Computed values

1. Al$_{2}$LuScO$_{6}$ (space group P-3m1): PBEsol electron effective mass m* 0.40 m_e